First-principles data

Compound, Space group, Functional, Unit cell volume [Å³], Number of formula units Z, Volume per atom [Å³]
HfO8Zr3, No. 115, MACE-MPA-0+D3(BJ) (machine-learned potential), 137.0, 1, 11.42